## strontium manganese palladium arsenide (SrMnPdAs₂) [I-4m2, no. 119]
DFT-r2SCAN results
maximum spin moment within an atomic sphere: 3.86 Bohr magnetons

## ScFeSi2 [Pbam]
DFT-r2SCAN results
maximum spin moment within an atomic sphere: 1.88 Bohr magnetons
energy of the lowest competing magnetic order relative to the lowest altermagnetic order: -18 meV per magnetic atom

## Ag3Mg2USe6 [C2/m]
DFT-r2SCAN results
maximum spin moment within an atomic sphere: 1.47 Bohr magnetons

## CuV₂(NH₃)₂O₆ [P2/c, no. 13]
r2SCAN+U results
maximum spin moment within an atomic sphere: 0.69 Bohr magnetons
average spin splitting in the highest 1 eV of occupied states: 0.029 eV
average spin splitting in the lowest 1 eV of unoccupied states: 0.011 eV

## Mn2Pd3O8 [C2/m]
r2SCAN+U results
maximum spin moment within an atomic sphere: 4.00 Bohr magnetons

## Nb-V-Pd compound Nb₂VPd₉ [P4/mmm, no. 123]
DFT-r2SCAN results
maximum spin moment within an atomic sphere: 2.28 Bohr magnetons

## copper chromium tin sulfide (Cu₂Cr₃SnS₈) [R-3m, no. 166]
DFT-r2SCAN results
maximum spin moment within an atomic sphere: 2.73 Bohr magnetons

## thallium scandium plutonium selenide (Tl₃Sc₂PuSe₆) [C2/m, no. 12]
r2SCAN+rVV10 results
maximum spin moment within an atomic sphere: 4.79 Bohr magnetons